Measurements on VC (Fm-3m) find a Sommerfeld coefficient of 3.14 mJ/(mol K²) (nearly stoichiometric, composition closest to 1:1). Calculations on rock-salt VC with PBEsol+DMFT yield an electronic heat capacity coefficient γ of 3.108 mJ/(mol K²).